## Co3SnO8 (P63mc)
r2SCAN+U results
nearest neighbours (Co–O): 1.85 Å
nearest neighbours (Sn–O): 2.03 Å

## La2Rh2PtSi3 (Amm2)
DFT (r2SCAN) results
formation energy: -1.2 eV/atom